Q: What does rVV10 give for C18H14O2Se2 in P-1, triclinic ((010)-plane biaxial strain: +1.5%, cell clamped out of plane) (remark: doubtful)?
A: The electron effective mass m* is 1.18 m₀.

Task: estimate the r2SCAN meta-GGA result for Ni2TiGe in P63/mmc.
Answer: atomic volume 12.9 Å³ per atom

Task: estimate the GGA-PBEsol result for NiCu2Al4 in I4/mmm, tetragonal.
Answer: D(E) averaged from about 0.2 eV below to about 0.2 eV above EF 0.231 states/eV per atom, G_Hill 69.74 GPa, E_VRH 177.2 GPa, elastic constant C11 186.0 GPa, elastic constant C12 102.6 GPa and elastic constant C13 99.83 GPa

Task: estimate the r2SCAN shifted to the HSE06 gap result for AcAlF6 in R-3m, rhombohedral.
Answer: energy at which direct absorption first reaches 1 per micrometre 10.43 eV, computed E_onset − Eg 0.58 eV, energy at which direct absorption first reaches 10 per micrometre 11.03 eV, direct optical absorption coefficient α at λ = 589 nm 0.00 per μm and ideal solar cell efficiency for a 0.5 μm thick absorber with direct absorption only 0.0 %

Q: What does r2SCAN meta-GGA give for ordered CaAl1.5In0.5O4 in Pm, monoclinic?
A: The maximum zone-centre phonon frequency ω_max of the modelled cell is 753.9 cm⁻¹ and the ΔE_mix vs. P21/m CaAl2O4 and P21/m CaIn2O4 is 51.26 meV/atom.

Task: estimate the optB88-vdW result for D019 Ti3Ga in P63/mmc.
Answer: computed electronic band gap 0.00 eV

Task: estimate the r2SCAN meta-GGA result for ZrIr4Zn2Ga in P4/mmm, tetragonal.
Answer: electron occupation of the 4s subshell per gallium atom 1.2, normalized first moment of the occupied Ga 4s projected density of states about EF -7.98 eV, electron occupation of the 4p subshell per gallium atom 2.6 and normalized first moment of the occupied Ga 4p projected density of states about EF -4.60 eV

Q: What does r2SCAN meta-GGA give for MnAlB in C2/m, monoclinic?
A: The bulk modulus K is 145 GPa.

Q: What does PET-MAD-S 1.6 (machine-learned potential) give for Cu5Zn2Al in I4/mmm, tetragonal?
A: The atomic volume is 12.3 Å³ per atom.

Q: What does GGA-PBEsol give for Na2H2Te in C2/c, monoclinic?
A: The atomic volume is 19.5 Å³ per atom.

Q: What does r2SCAN meta-GGA give for YZnAsO in R-3m, rhombohedral?
A: The abs(CQ) for O is 1.40 MHz and the highest O NQR frequency is 0.419 MHz.

Q: What does HSE06 hybrid DFT give for C8H15Cl3N2O4 in P21, monoclinic?
A: The computed smallest direct band-gap energy Eg,dir is 5.89 eV and the computed Eg (with SOC) is 5.88 eV.

Q: What does r2SCAN+rVV10 give for SrS(100) covered by TiSb2(101)?
A: The shortest interfacial contact distance is 2.58 angstrom and the interface dipole is 1.73 eV.

Q: What does r2SCAN meta-GGA give for ordered CdTe0.25Se0.75 in P-43m, cubic?
A: The bandgap at T = 300 K calculated with r²SCAN+rVV10 is 0.81 eV.

Q: What does r2SCAN meta-GGA give for the (Mg_Ti + V_O) complex in anatase (TiO2)?
A: The pair binding energy for (Mg_Ti–V_O)⁰ from Mg_Ti⁻² + V_O⁺² (energy cost of separating the pair) is 0.47 eV.

Task: estimate the GGA-PBEsol result for TiWPtAl3 in Amm2, orthorhombic (uniaxial strain ∥ [010]: -2%).
Answer: softest optical mode frequency at q = 0 (negative if unstable) 109.5 cm⁻¹

Task: estimate the r2SCAN+rVV10 result for C7H8N2O3S in P-1, triclinic.
Answer: electric field gradient (EFG) Vzz at sulfur nuclei -18.0 ×10²¹ V/m², ηQ(S) 0.97, abs(CQ) for S 30.3 MHz and highest S NQR frequency 17.4 MHz

Q: What does PBE0-1/3 give for ordered Mg0.25Cd0.75Te0.25Se0.75 in R3m, rhombohedral?
A: The computed minimum vertical band gap is 2.954 eV.

Q: What does r2SCAN+U+rVV10 give for MnGa2Br4Cl4 in C2/m, monoclinic?
A: The computed electronic band gap is 3.45 eV.

Q: What does r2SCAN+DMFT at 600 K give for Ca3RuO6 in R-3 (double counting: following, kelvin: 600)?
A: The spectral weight on magnetic ions normalised to the total at the poorer edge of the DMFT energy gap, assigned 0 if there is no gap or a broad band sets it is 0.00 %.

Q: What does r2SCAN+rVV10 with HSE06 band edges give for SnSb2Te4/TiNBr bilayer (remark: unreliable, as it has next to no gap)?
A: The conduction band lineup (SnSb2Te4 measured from TiNBr) is 0.251 eV.

Q: What does r2SCAN + spin-orbit coupling give for Cu2HgSnSe2S2 in Fmm2, orthorhombic (remark: The undoped crystal's own electrons and holes change the coefficient by 10 μV/K or more up to 10¹⁹ per cm³ at 300 K, up to 10²⁰ at 600 K and up to 10²⁰ at 900 K, and the second set's often at heavier doping and lower temperature too. Those values, of which some even have their sign reversed, hang on the gap, and on giving electrons and holes the same relaxation time. r2SCAN usually makes a gap too narrow. HSE06 gives these bands a gap of 0.54 eV)?
A: The undoped Seebeck coefficient at 300 K is -97 μV K⁻¹, the undoped Seebeck coefficient at 600 K is -63 μV K⁻¹ and the undoped Seebeck coefficient at 900 K is -64 μV K⁻¹.

Q: What does HSE06 + spin-orbit coupling give for the junction between AlN and GaN (substrate: Al0.5Ga0.5N(0001)) (remark: this method failed a lab check: barrier for holes)?
A: The valence band lineup (AlN measured from GaN) is -0.691 eV.
As measured, the interface of AlN with GaN has a valence band offset of 0.6 eV (in size, listed as GaN/AlN, c-sapphire substrate).

Q: What does PET-OMAD-S+D3(BJ) (machine-learned potential) give for ordered GaP0.8As0.2 in I-4m2, tetragonal?
A: The atomic volume is 20.0 Å³ per atom.